{"formula": "orthorhombic Ba₃Se₇Th", "sg": "Imm2", "xc": "HSE06 with spin–orbit coupling", "900 K intrinsic carrier concentration [cm^-3]": 5.5e+15}
{"formula": "trigonal CuS₂Sc", "sg": "P3m1", "xc": "r²SCAN with spin–orbit coupling", "remark": "The undoped crystal's own electrons and holes change the coefficient by 10 μV/K or more up to 10¹⁸ per cm³ at 900 K, and the second set's often at heavier doping and lower temperature too. Those values hang on the gap, and on giving electrons and holes the same relaxation time. r2SCAN usually makes a gap too narrow. HSE06 gives these bands a gap of 1.89 eV", "600 K intrinsic carrier concentration [cm^-3]": 5.5e+15, "900 K intrinsic carrier concentration [cm^-3]": 3.8e+17}
{"formula": "BiRhS", "sg": "P213", "xc": "HSE06 with spin–orbit coupling", "600 K intrinsic carrier concentration [cm^-3]": 1.6e+17, "900 K intrinsic carrier concentration [cm^-3]": 3.5e+18}
{"formula": "monoclinic PSiZn", "sg": "C2/m", "xc": "HSE06 with spin–orbit coupling", "300 K intrinsic carrier concentration [cm^-3]": 6.6e+15, "600 K intrinsic carrier concentration [cm^-3]": 6.3e+17, "900 K intrinsic carrier concentration [cm^-3]": 4e+18}
{"formula": "Cu2In2SiS6", "sg": "Cc", "xc": "HSE06 with spin–orbit coupling", "900 K intrinsic carrier concentration [cm^-3]": 2.1e+15}
{"formula": "monoclinic AuNbO₈P₂", "sg": "C2/m", "xc": "r²SCAN with spin–orbit coupling", "remark": "The undoped crystal's own electrons and holes change the coefficient by 10 μV/K or more up to 10¹⁹ per cm³ at 900 K, and the second set's often at heavier doping and lower temperature too. Those values hang on the gap, and on giving electrons and holes the same relaxation time. r2SCAN usually makes a gap too narrow. HSE06 gives these bands a gap of 2.25 eV; The holes are so heavy that they may hop rather than move in bands, which the calculation assumes", "900 K intrinsic carrier concentration [cm^-3]": 2.1e+17}
{"formula": "hexagonal N₃YZn₃", "sg": "P6₃/mmc", "xc": "r²SCAN with spin–orbit coupling", "remark": "The undoped crystal's own electrons and holes change the coefficient by 10 μV/K or more up to 10¹⁸ per cm³ at 900 K, and the second set's often at heavier doping and lower temperature too. Those values hang on the gap, and on giving electrons and holes the same relaxation time. r2SCAN usually makes a gap too narrow. HSE06 gives these bands a gap of 1.84 eV", "600 K intrinsic carrier concentration [cm^-3]": 3.2e+15, "900 K intrinsic carrier concentration [cm^-3]": 1.3e+17}
{"formula": "Bi2In2Se5", "sg": "P-3m1", "xc": "HSE06 with spin–orbit coupling", "300 K intrinsic carrier concentration [cm^-3]": 3.7e+20, "600 K intrinsic carrier concentration [cm^-3]": 4.3e+20, "900 K intrinsic carrier concentration [cm^-3]": 5.4e+20}
{"formula": "monoclinic AuGa₅Te₈", "sg": "C2", "xc": "r²SCAN with spin–orbit coupling", "remark": "The undoped crystal's own electrons and holes change the coefficient by 10 μV/K or more up to 10¹⁸ per cm³ at 300 K, up to 10¹⁹ at 600 K and up to 10²⁰ at 900 K, and the second set's often at heavier doping and lower temperature too. Those values, of which some even have their sign reversed, hang on the gap, and on giving electrons and holes the same relaxation time. r2SCAN usually makes a gap too narrow. HSE06 gives these bands a gap of 0.44 eV", "300 K intrinsic carrier concentration [cm^-3]": 3.9e+17, "600 K intrinsic carrier concentration [cm^-3]": 5e+18, "900 K intrinsic carrier concentration [cm^-3]": 1.8e+19}
{"formula": "orthorhombic Bi₂Se₃", "xc": "HSE06 with spin–orbit coupling", "600 K intrinsic carrier concentration [cm^-3]": 1.1e+16, "900 K intrinsic carrier concentration [cm^-3]": 5.3e+17}
{"formula": "Sr2MgSb2", "sg": "Cmc21", "xc": "r²SCAN with spin–orbit coupling", "remark": "The undoped crystal's own electrons and holes change the coefficient by 10 μV/K or more up to 10¹⁸ per cm³ at 900 K, and the second set's often at heavier doping and lower temperature too. Those values hang on the gap, and on giving electrons and holes the same relaxation time. r2SCAN usually makes a gap too narrow. HSE06 gives these bands a gap of 1.17 eV", "600 K intrinsic carrier concentration [cm^-3]": 1.6e+15, "900 K intrinsic carrier concentration [cm^-3]": 8.9e+16}
{"formula": "FeGa3", "sg": "P42/mnm", "xc": "r²SCAN with spin–orbit coupling", "remark": "The undoped crystal's own electrons and holes change the coefficient by 10 μV/K or more up to 10¹⁹ per cm³ at 600 K and up to 10²⁰ at 900 K, and the second set's often at heavier doping and lower temperature too. Those values, of which some even have their sign reversed, hang on the gap, and on giving electrons and holes the same relaxation time. HSE06 gives these bands a gap of 0.94 eV", "300 K intrinsic carrier concentration [cm^-3]": 9.3e+14, "600 K intrinsic carrier concentration [cm^-3]": 1.4e+18, "900 K intrinsic carrier concentration [cm^-3]": 2.4e+19}
{"formula": "tetragonal Er₂Ge₂Mg", "sg": "P4/mbm", "xc": "r²SCAN with spin–orbit coupling", "remark": "The undoped crystal's own electrons and holes change the coefficient by 10 μV/K or more up to 10²¹ per cm³ at 300 K, up to 10²¹ at 600 K and up to 10²¹ at 900 K, and the second set's often at heavier doping and lower temperature too. Those values hang on the overlap, and on giving electrons and holes the same relaxation time. r2SCAN can close a real gap. In the DFT code and without spin-orbit coupling, HSE06 gives these bands no gap", "300 K intrinsic carrier concentration [cm^-3]": 1e+21, "600 K intrinsic carrier concentration [cm^-3]": 1.1e+21, "900 K intrinsic carrier concentration [cm^-3]": 1.2e+21}
{"formula": "triclinic Bi₂O₅S", "sg": "P1", "xc": "r²SCAN with spin–orbit coupling", "900 K intrinsic carrier concentration [cm^-3]": 8.3e+14}
{"formula": "trigonal Al₂CaSi₂", "sg": "P-3m1", "xc": "HSE06 with spin–orbit coupling", "300 K intrinsic carrier concentration [cm^-3]": 7.2e+19, "600 K intrinsic carrier concentration [cm^-3]": 1e+20, "900 K intrinsic carrier concentration [cm^-3]": 1.5e+20}
{"formula": "Ba2Sr2As2O", "sg": "I4/mmm", "xc": "r²SCAN with spin–orbit coupling", "remark": "The undoped crystal's own electrons and holes change the coefficient by 10 μV/K or more up to 10¹⁸ per cm³ at 900 K, and the second set's often at heavier doping and lower temperature too. Those values hang on the gap, and on giving electrons and holes the same relaxation time. r2SCAN usually makes a gap too narrow. HSE06 gives these bands a gap of 1.07 eV", "600 K intrinsic carrier concentration [cm^-3]": 8e+15, "900 K intrinsic carrier concentration [cm^-3]": 2.6e+17}
{"formula": "orthorhombic Ge₂W", "sg": "Pnma", "xc": "r²SCAN with spin–orbit coupling", "remark": "The undoped crystal's own electrons and holes change the coefficient by 10 μV/K or more up to 10²¹ per cm³ at 300 K, up to 10²¹ at 600 K and up to 10²¹ at 900 K, and the second set's often at heavier doping and lower temperature too. Those values hang on the overlap, and on giving electrons and holes the same relaxation time. HSE06 gives these bands no gap", "300 K intrinsic carrier concentration [cm^-3]": 3.7e+20, "600 K intrinsic carrier concentration [cm^-3]": 4.2e+20, "900 K intrinsic carrier concentration [cm^-3]": 5e+20}
{"formula": "hexagonal Li₂Sb", "sg": "P-62c", "xc": "HSE06 with spin–orbit coupling", "300 K intrinsic carrier concentration [cm^-3]": 8.1e+20, "600 K intrinsic carrier concentration [cm^-3]": 8.2e+20, "900 K intrinsic carrier concentration [cm^-3]": 8.3e+20}
{"formula": "Ba3Bi2TeO9", "sg": "P-3c1", "xc": "r²SCAN with spin–orbit coupling", "900 K intrinsic carrier concentration [cm^-3]": 2.9e+15}
{"formula": "tetragonal BaCu₂F₂Se₂Sr", "sg": "P4mm", "xc": "r²SCAN with spin–orbit coupling", "900 K intrinsic carrier concentration [cm^-3]": 1.6e+15}
{"formula": "hexagonal AuScSi", "sg": "P-6m2", "xc": "HSE06 with spin–orbit coupling", "300 K intrinsic carrier concentration [cm^-3]": 2.5e+20, "600 K intrinsic carrier concentration [cm^-3]": 2.9e+20, "900 K intrinsic carrier concentration [cm^-3]": 3.6e+20}
{"formula": "monoclinic As₄HfNi₃PdTi₂", "sg": "Pm", "xc": "HSE06 with spin–orbit coupling", "300 K intrinsic carrier concentration [cm^-3]": 1.3e+20, "600 K intrinsic carrier concentration [cm^-3]": 2e+20, "900 K intrinsic carrier concentration [cm^-3]": 3.4e+20}
{"formula": "InSe3", "sg": "P1", "xc": "r²SCAN with spin–orbit coupling", "remark": "The undoped crystal's own electrons and holes change the coefficient by 10 μV/K or more up to 10¹⁹ per cm³ at 900 K, and the second set's often at heavier doping and lower temperature too. Those values, of which some even have their sign reversed, hang on the gap, and on giving electrons and holes the same relaxation time. r2SCAN usually makes a gap too narrow. HSE06 gives these bands a gap of 1.40 eV", "600 K intrinsic carrier concentration [cm^-3]": 2.5e+16, "900 K intrinsic carrier concentration [cm^-3]": 8.6e+17}
{"formula": "tetragonal In₂Te₄Zn", "sg": "I-4", "xc": "HSE06 with spin–orbit coupling", "900 K intrinsic carrier concentration [cm^-3]": 4e+15}